Computed values

Task: estimate the r2SCAN-L result for vanadium monoxide (VO) (space group P4/nmm).
Answer: density of states within about 0.2 eV of the Fermi level 0.718 states/eV per atom and mean Fermi velocity 3.559 10⁵ m/s

Task: estimate the LAK result for Th<sub>2</sub>NBiO (space group P3m1).
Answer: density of states within about 0.2 eV of the Fermi level 0.117 states/eV per atom

Q: What does HSE06 give for Ru<sub>5</sub>Ta (space group P4/mmm) (on the lattice of TaCu5)?
A: The density of states within about 0.2 eV of the Fermi level is 0.783 states/eV per atom.

Task: estimate the r²SCAN result for the (100) face of CoW<sub>2</sub> (space group I4/mcm) (11.8 Å film).
Answer: density of states within about 0.2 eV of the Fermi level 0.877 states/eV per atom

Q: What does PBEsol+U+SOC give for EuPtSn2Si (space group I4mm)?
A: The density of states within about 0.2 eV of the Fermi level is 0.268 states/eV per atom, the largest spin moment on one atom is 6.700 μB and the largest orbital moment on one atom, in size is 0.029 μB.

Task: estimate the r²SCAN result for YAg (space group Cmcm).
Answer: density of states within about 0.2 eV of the Fermi level 0.838 states/eV per atom and mean Fermi velocity 3.496 10⁵ m/s

Task: estimate the r2SCAN-L result for Gd<sub>2</sub>B<sub>3</sub>C<sub>2</sub> (space group Cmmm) (+0.75% uniaxial strain along [001]).
Answer: density of states within about 0.2 eV of the Fermi level 0.302 states/eV per atom, spin polarisation near the Fermi level 0.32 % and largest spin moment on one atom 6.778 μB

Task: estimate the GGA-PBEsol result for Ga<sub>2</sub>Zn<sub>2</sub>Ba<sub>2</sub>Sr (space group R-3m).
Answer: density of states within about 0.2 eV of the Fermi level 0.894 states/eV per atom, shear modulus (Hill average) 9.38 GPa, Young's modulus (Hill average) 23.93 GPa, elastic constant C11 49.17 GPa, elastic constant C12 5.19 GPa and elastic constant C13 12.65 GPa

Q: What does MS-B86bl give for CrCu<sub>2</sub>GeSe<sub>4</sub> (space group I-42m) (+3% biaxial strain in the (001) plane)?
A: The density of states within about 0.2 eV of the Fermi level is 0.207 states/eV per atom, the spin polarisation near the Fermi level is 98.92 % and the largest spin moment on one atom is 3.692 μB.

Task: estimate the BLYP result for Ni<sub>2</sub>LaAlAs<sub>2</sub> (space group P-3m1).
Answer: density of states within about 0.2 eV of the Fermi level 0.147 states/eV per atom

Task: estimate the LDA result for the (110) surface of NiCuAl (space group I4mm) (4.1 Å film).
Answer: density of states within about 0.2 eV of the Fermi level 0.536 states/eV per atom

Task: estimate the LDA result for the (100) face of AuNi<sub>2</sub>Hf<sub>2</sub> (space group P4/mbm) (6.9 Å film).
Answer: density of states within about 0.2 eV of the Fermi level 0.663 states/eV per atom

Q: What does GGA-PBEsol give for LaTiRh2Zn (space group I-4m2)?
A: The density of states within about 0.2 eV of the Fermi level is 0.665 states/eV per atom, the shear modulus (Hill average) is 21.35 GPa, the Young's modulus (Hill average) is 60.54 GPa, the elastic constant C11 is 148.1 GPa, the elastic constant C12 is 98.27 GPa and the elastic constant C13 is 112.4 GPa.

Task: estimate the GGA-PBEsol result for In3AlSb2As2 (space group R3m) (+2.4% biaxial strain in the (0001) plane).
Answer: density of states within about 0.2 eV of the Fermi level 0.043 states/eV per atom, energy relative to the unstrained cell 10.33 meV/atom and mean in-plane stress, positive in tension 2.232 GPa

Task: estimate the BEEF-vdW result for Cd<sub>3</sub>Au<sub>2</sub>Ca<sub>2</sub> (space group C2/m).
Answer: density of states within about 0.2 eV of the Fermi level 0.447 states/eV per atom

Q: What does HSE06 give for Pb<sub>2</sub>C (space group I-4m2)?
A: The density of states within about 0.2 eV of the Fermi level is 0.369 states/eV per atom.

Task: estimate the HSE06 result for Ni<sub>4</sub>LaCaAs<sub>4</sub> (space group P4/mmm).
Answer: density of states within about 0.2 eV of the Fermi level 0.305 states/eV per atom, shear modulus (Hill average) 56.19 GPa, Young's modulus (Hill average) 143.8 GPa, elastic constant C11 204.5 GPa, elastic constant C12 44.37 GPa and elastic constant C13 76.46 GPa

Task: estimate the N12 result for V2ZnO (space group Cmcm) (on the lattice of Ti2ZnO).
Answer: density of states within about 0.2 eV of the Fermi level 0.736 states/eV per atom

Task: estimate the HSE06 result for Ru<sub>3</sub>HfB (space group Pm-3m).
Answer: density of states within about 0.2 eV of the Fermi level 0.260 states/eV per atom, shear modulus (Hill average) 175.0 GPa, Young's modulus (Hill average) 431.8 GPa, elastic constant C11 553.8 GPa, elastic constant C12 128.7 GPa and elastic constant C44 153.6 GPa

Task: estimate the LDA result for Pt<sub>5</sub>W (space group R32).
Answer: density of states within about 0.2 eV of the Fermi level 0.902 states/eV per atom

Q: What does r²SCAN give for Ti<sub>2</sub>Sr<sub>2</sub>O<sub>5</sub> (space group Pmmm) (on the lattice of Ba2Ti2O5)?
A: The density of states within about 0.2 eV of the Fermi level is 0.283 states/eV per atom and the largest spin moment on one atom is 0.324 μB.

Q: What does SCAN give for C<sub>3</sub>Si<sub>7</sub> (space group Cm) (+2.4% biaxial strain in the (001) plane)?
A: The density of states within about 0.2 eV of the Fermi level is 0.086 states/eV per atom.

Task: estimate the HSE06 result for WSi (space group P2<sub>1</sub>3).
Answer: density of states within about 0.2 eV of the Fermi level 0.396 states/eV per atom

Q: What does r2SCAN+D3(BJ)+SOC give for Cu<sub>2</sub>Sc<sub>2</sub>C (space group R-3m) (on the lattice of Sc2Ag2C)?
A: The density of states within about 0.2 eV of the Fermi level is 0.425 states/eV per atom.